DFT results

crystal	symmetry	functional	cell volume [Å³]	number of formula units Z
tetragonal AgOsY2C	P4/mmm	MS-PBEl	97.09	1